Calculated properties

With r2SCAN, we obtain for SnZn₂Mg₂GeO₈ (space group C2/m, no. 12) an effective mass of electrons of 0.28 m_0.
Calculations on ordered Hf₂.₅Ti₀.₅C₂ (space group C2/m, no. 12) with r2SCAN yield a volume of 14.4 Å^3/atom.
With PET-MAD-S 1.6 (machine-learned potential), we obtain for Cd₃ZnS₂Se₂ (space group R3m, no. 160) a volume of 20.5 Å^3/atom.
Calculations on PtPdCaGe₂ (space group I4̄m2, no. 119) with r2SCAN yield a volume of 18.8 Å^3/atom.
With r2SCAN+rVV10, we obtain for hcp Xe (space group P63/mmc) a convex hull distance ΔE_hull of 0.0 meV/atom, an E_coh of 0.17 eV atom⁻¹, a density of 3.81 g/cc and a heat of formation with spin-orbit effects included of -0.178 eV atom⁻¹. Measurements on Xe (fcc, Fm-3m) find a density of 3.78 g/cm³. Measurements on Xe (solid, Fm-3m) find a cohesive energy of 0.17 eV per atom.
With HSE06, we obtain for PtSr₂Ge (space group Amm2, no. 38) (remark: doubtful: it includes the strain energy of another functional's geometry) a heat of formation of -0.77 eV atom⁻¹.
With r2SCAN, we obtain for Ir2CuAl4 (space group R-3m) (+1.5% biaxial strain in the (0001) plane) a volume of 14.9 Å^3/atom.
With r2SCAN+DMFT at 600 K with a fixed double counting, we obtain for Rh₃Fe₂Sr₂B₄ (space group Fmmm, no. 69) (double counting: fixed, bands: r2scan, kelvin: 600) a magnetic-ion contribution to the states at the poorer edge of the DMFT gap (0 if there is no gap or a wide band sets it) of 0.00 %.
With r2SCAN+rVV10, we obtain for amorphous Sb₀.₁₉Se₀.₄₇S₀.₃₄ a density of 4.066 g/cc and a mean bond distance of 2.437 Å.
Calculations on TcAc₂CaO₆ (space group P2₁/c, no. 14) with r2SCAN yield a maximum local spin magnetic moment μ_spin within a sphere of 1.71 μ_B and an altermagnetic stabilisation energy, min E_other − min EAM of -0.4 meV per magnetic atom.
With HSE06, we obtain for Cs2LiMo3F12 (space group R-3m) a largest magnitude of the magnetisation integrated over one Mo-centred atomic sphere of 1.68 μ_B.
With r2SCAN, we obtain for CuNi₂Gd₂ (space group Immm, no. 71) a magnetic moment of 2.97 μB per atom.